DFT results

* Sc₂AgSe (Cmcm): r2SCAN meta-GGA bulk modulus 86 GPa
* ordered Hf₀.₅Zr₀.₅Si (Pmn2₁): r2SCAN meta-GGA zz component of the Hf electric-field-gradient tensor in its principal axis system -3.51 ×10²¹ V/m², EFG asymmetry (Hf) 0.66, Hf quadrupolar coupling magnitude 286 MHz, highest Hf NQR frequency 58.5 MHz, zz component of the Zr electric-field-gradient tensor in its principal axis system -1.71 ×10²¹ V/m², EFG asymmetry (Zr) 0.31
* Zr5Ru4Ag (P4/mmm): r2SCAN meta-GGA interband ε2 at 3 eV 17, interband ε2 at 5 eV 13
* SrAuGa₃ (Cmcm): r2SCAN meta-GGA 5d orbital population per Au atom (occupied states) 9.6, occupied Au 5d band center relative to the Fermi level -5.23 eV, 4s orbital population per Ga atom (occupied states) 1.2, occupied Ga 4s band center relative to the Fermi level -6.32 eV, 4p orbital population per Ga atom (occupied states) 2.3, occupied Ga 4p band center relative to the Fermi level -3.28 eV
* Zn₂In₂S₅ (P6₃mc), at 300 kelvin: r2SCAN+rVV10 third-order force as a percentage of the second-order force for classical thermal displacements 20, percentage contribution of four-phonon processes to the scattering of heat-carrying phonons 9, percentage of κ_lat carried by phonon coherences 4
* Ag₅InF₈ (C2/m), positive charge carriers (holes): r2SCAN+SOC (remark: The undoped crystal's own electrons and holes change the coefficient by 10 μV/K or more up to 10¹⁸ per cm³ at 600 K and up to 10²⁰ at 900 K, and the second set's often at heavier doping and lower temperature too. Those values, of which some even have their sign reversed, hang on the gap, and on giving electrons and holes the same relaxation time. r2SCAN usually makes a gap too narrow. HSE06 gives these bands a gap of 2.23 eV; The holes are so heavy that they may hop rather than move in bands, which the calculation assumes) largest ratio of power factor to scattering time at 300 K 6.1 ×10¹⁰ W/(m K² s), largest ratio of power factor to scattering time at 600 K 6.7 ×10¹⁰ W/(m K² s), largest ratio of power factor to scattering time at 900 K 6.8 ×10¹⁰ W/(m K² s)
* Y₂Pd₆P₃ (P31m), sulfur at the phosphorus position (S_P), 1 of 9 replaced: r2SCAN meta-GGA lattice constant a 7.263 angstrom, unit-cell parameter c 4.094 angstrom, average bond length at the dopant site (5 nearest neighbors) 2.574 angstrom, lattice volume change on a per-atom basis 0.404 %
* Cs₂Mo₅O₁₆ (C2/c): r2SCAN meta-GGA hole mass along the b-axis 2.0 m_e
* B2 YbRu: r2SCAN meta-GGA d ln μ/d ln V of the magnetic moment μ -0.15, inverse volume compressibility 116 GPa
* Ba₂CaO₃ (P3̄m1): r2SCAN meta-GGA static k value 35.3
* ordered Mg₀.₅Zn₀.₅S₀.₅Se₀.₂₅Te₀.₂₅ (Pm), superlattice, 2/2 stacking: r2SCAN meta-GGA mean atomic volume 24.1 Å³/atom
* ordered ZnTe₀.₅S₀.₅ (P4̄m2): r2SCAN meta-GGA valence-band separation Ev1 − Ev2 0.00 eV